crystal; symmetry; functional; energy relative to competing phases [meV atom⁻¹]; total DOS at the Fermi energy [per eV per atom]
Mn1 Ru1 Tc3 V3; R-3m, no. 166; r2SCAN+rVV10; 25; 0.47